Computed values

Within DFT (r2SCAN), La₃Al₂RhO₉ in #164 is found to have an elastic constant C11 of 332 GPa, an elastic constant C12 of 149 GPa, an elastic constant C13 of 138 GPa, an elastic constant C33 of 343 GPa, an elastic constant C44 of 119 GPa and an elastic constant C14 of -4.9 GPa. La₃FeInS₇ in #173 was studied in DFT (r2SCAN), where its elastic constant C11 equals 93.4 GPa, its elastic constant C12 equals 38.5 GPa, its elastic constant C13 equals 41.7 GPa, its elastic constant C33 equals 70.9 GPa and its elastic constant C44 equals 27.4 GPa. Within DFT (r2SCAN), SrCaCuO₃ in #44 is found to have an elastic constant C44 of 90.8 GPa, an elastic constant C55 of 45.1 GPa and an elastic constant C66 of 48.5 GPa. Within DFT (r2SCAN), ScCoAl₃ in #62 is found to have an elastic constant C44 of 82.4 GPa, an elastic constant C55 of 31.3 GPa and an elastic constant C66 of 79.3 GPa. Within DFT (r2SCAN), Bi₂TiO₅ in #36 is found to have an elastic constant C44 of 35.3 GPa, an elastic constant C55 of 36.3 GPa and an elastic constant C66 of 58.2 GPa. Within DFT (r2SCAN), La2CuPN in P21/m is found to have an elastic constant C11 of 151 GPa, an elastic constant C12 of 60.9 GPa, an elastic constant C13 of 65.5 GPa, an elastic constant C22 of 192 GPa, an elastic constant C23 of 65.9 GPa and an elastic constant C33 of 156 GPa. C₁₀H₂₄Mn₂O₁₄ in #2 was studied in r²SCAN+rVV10, where its elastic constant C45 equals -4.4 GPa, its elastic constant C46 equals -3.1 GPa and its elastic constant C56 equals 4.3 GPa. V₅Ga₄ in #193 was studied in DFT (r2SCAN), where its elastic constant C11 equals 247 GPa, its elastic constant C12 equals 66.2 GPa, its elastic constant C13 equals 18.9 GPa, its elastic constant C33 equals 236 GPa and its elastic constant C44 equals 76.8 GPa. Within DFT (r2SCAN), Hf₂Pd₉Te in #123 is found to have an elastic constant C11 of 234 GPa, an elastic constant C12 of 142 GPa, an elastic constant C13 of 120 GPa, an elastic constant C33 of 216 GPa, an elastic constant C44 of 39.0 GPa and an elastic constant C66 of 92.0 GPa. LuYO₂(O₂) in #8 was studied in DFT (r2SCAN), where its elastic constant C44 equals 88.2 GPa, its elastic constant C55 equals 99.2 GPa, its elastic constant C66 equals 74.9 GPa, its elastic constant C15 equals -48.1 GPa, its elastic constant C25 equals 17.2 GPa and its elastic constant C35 equals 8.5 GPa. C₃₁H₃₂BrN₃O₃ in #1 was studied in r²SCAN+rVV10, where its elastic constant C44 equals 4.2 GPa, its elastic constant C55 equals 5.4 GPa, its elastic constant C66 equals 3.0 GPa, its elastic constant C14 equals 0.4 GPa, its elastic constant C15 equals -5.7 GPa and its elastic constant C16 equals -0.2 GPa. Sr3OsO6 in P-1 was studied in DFT (r2SCAN), where its elastic constant C11 equals 171 GPa, its elastic constant C12 equals 90.9 GPa, its elastic constant C13 equals 84.3 GPa, its elastic constant C22 equals 121 GPa, its elastic constant C23 equals 101 GPa and its elastic constant C33 equals 166 GPa. Y₂ZrCo₂ in #71 was studied in DFT (r2SCAN), where its elastic constant C44 equals 24.4 GPa, its elastic constant C55 equals 47.4 GPa and its elastic constant C66 equals 39.2 GPa. Ba₂BiIrO₆ in #2 was studied in DFT (r2SCAN), where its elastic constant C11 equals 197 GPa, its elastic constant C12 equals 101 GPa, its elastic constant C13 equals 107 GPa, its elastic constant C22 equals 200 GPa, its elastic constant C23 equals 114 GPa and its elastic constant C33 equals 199 GPa. Within DFT (r2SCAN), Y₄CoGa₁₂ in #229 is found to have an elastic constant C11 of 165 GPa, an elastic constant C12 of 47.3 GPa and an elastic constant C44 of 60.4 GPa. YMg4Ga2 in Cmmm was studied in DFT (r2SCAN), where its elastic constant C44 equals 35.9 GPa, its elastic constant C55 equals 48.4 GPa and its elastic constant C66 equals 36.0 GPa. Within DFT (r2SCAN), tetragonal chromium monoboride in #141 is found to have an elastic constant C11 of 524 GPa, an elastic constant C12 of 126 GPa, an elastic constant C13 of 128 GPa, an elastic constant C33 of 648 GPa, an elastic constant C44 of 245 GPa and an elastic constant C66 of 298 GPa. Within DFT (r2SCAN), RbLu(SO₄)₂ in #13 is found to have an elastic constant C44 of 28.1 GPa, an elastic constant C55 of 17.4 GPa, an elastic constant C66 of 32.3 GPa, an elastic constant C15 of -4.6 GPa, an elastic constant C25 of 0.0 GPa and an elastic constant C35 of -11.7 GPa. BaGa2H2 in P-3m1 was studied in DFT (r2SCAN), where its elastic constant C11 equals 121 GPa, its elastic constant C12 equals 20.0 GPa, its elastic constant C13 equals 20.8 GPa, its elastic constant C33 equals 66.4 GPa, its elastic constant C44 equals 44.3 GPa and its elastic constant C14 equals -16.8 GPa. C₁₁H₁₂N₄O₈Zn₂ in #2 was studied in r²SCAN+rVV10, where its elastic constant C11 equals 35.6 GPa, its elastic constant C12 equals 23.9 GPa, its elastic constant C13 equals 20.8 GPa, its elastic constant C22 equals 85.2 GPa, its elastic constant C23 equals 25.0 GPa and its elastic constant C33 equals 31.3 GPa. Within DFT (r2SCAN), Li₄NpO₅ in #87 is found to have an elastic constant C11 of 152 GPa, an elastic constant C12 of 47.3 GPa, an elastic constant C13 of 57.3 GPa, an elastic constant C33 of 198 GPa, an elastic constant C44 of 68.5 GPa and an elastic constant C66 of 59.3 GPa. CaTi2O2(PO4)2 in Fdd2 was studied in DFT (r2SCAN), where its elastic constant C44 equals 66.1 GPa, its elastic constant C55 equals 94.3 GPa and its elastic constant C66 equals 76.9 GPa. Within r²SCAN+U, MnZrO₄ in #13 is found to have an elastic constant C46 of -3.9 GPa. YAlB₄ in #55 was studied in DFT (r2SCAN), where its elastic constant C44 equals 106 GPa, its elastic constant C55 equals 107 GPa and its elastic constant C66 equals 225 GPa. Within DFT (r2SCAN), BaPtSi in #198 is found to have an elastic constant C11 of 115 GPa, an elastic constant C12 of 63.8 GPa and an elastic constant C44 of 35.9 GPa. Within r²SCAN+rVV10, Sn₆Te₅Se in #12 is found to have an elastic constant C11 of 88.0 GPa, an elastic constant C12 of 19.9 GPa, an elastic constant C13 of 35.2 GPa, an elastic constant C22 of 87.1 GPa, an elastic constant C23 of 35.9 GPa and an elastic constant C33 of 72.1 GPa. C₉H₁₁NO₅ in #4 was studied in r²SCAN+rVV10, where its elastic constant C11 equals 23.6 GPa, its elastic constant C12 equals 11.0 GPa, its elastic constant C13 equals 11.7 GPa, its elastic constant C22 equals 24.0 GPa, its elastic constant C23 equals 11.5 GPa and its elastic constant C33 equals 22.5 GPa. Nb₂Fe₅GeB₂ in #127 was studied in DFT (r2SCAN), where its elastic constant C11 equals 384 GPa, its elastic constant C12 equals 129 GPa, its elastic constant C13 equals 120 GPa, its elastic constant C33 equals 281 GPa, its elastic constant C44 equals 147 GPa and its elastic constant C66 equals 139 GPa. Ba₂CaS₃ in #164 was studied in r²SCAN+rVV10, where its elastic constant C11 equals 84.2 GPa, its elastic constant C12 equals 28.9 GPa, its elastic constant C13 equals 36.4 GPa, its elastic constant C33 equals 85.1 GPa, its elastic constant C44 equals 39.5 GPa and its elastic constant C14 equals 10.9 GPa. Within DFT (r2SCAN), Ag₂B₂SeS₃ in #5 is found to have an elastic constant C11 of 101 GPa, an elastic constant C12 of 70.3 GPa, an elastic constant C13 of 75.5 GPa, an elastic constant C22 of 141 GPa, an elastic constant C23 of 78.3 GPa and an elastic constant C33 of 148 GPa. Within r²SCAN+rVV10, TeSe in #87 is found to have an elastic constant C11 of 37.8 GPa, an elastic constant C12 of -8.4 GPa, an elastic constant C13 of 22.5 GPa, an elastic constant C33 of 130 GPa, an elastic constant C44 of 0.3 GPa and an elastic constant C66 of 8.0 GPa. Sc6CN2 in C2/m was studied in DFT (r2SCAN), where its elastic constant C46 equals 29.5 GPa.